First-principles data

We ran r2SCAN on orthorhombic GaCd2CuS4 [Pmn21] and found that its shear modulus G is 24 GPa and its elastic modulus is 65 GPa.
When Mg2Al2Te5 [P-3m1] is calculated with r²SCAN+rVV10, the shear modulus G is 17.8 GPa, the elastic modulus is 45.0 GPa, the ν is 0.26, the volumetric mass density is 4.58 g/cc, the incompressibility K is 30.3 GPa and the universal anisotropy index A^U is 0.74.
Measurements on NiNbP2 (Pnma) find a density of 6.25 g/cm³ (orthorhombic, directly measured density). When orthorhombic NiNbP2 [Pnma] is calculated with r2SCAN, the shear modulus G is 106 GPa, the elastic modulus is 267 GPa, the ν is 0.26, the volumetric mass density is 6.46 g/cc, the incompressibility K is 183 GPa and the universal anisotropy index A^U is 0.21.
We ran r2SCAN on Sc2MgAl5 [Amm2] and found that its shear modulus G is 57.2 GPa, its elastic modulus is 139 GPa, its ν is 0.22, its volumetric mass density is 2.90 g/cc, its incompressibility K is 82.2 GPa and its universal anisotropy index A^U is 0.18.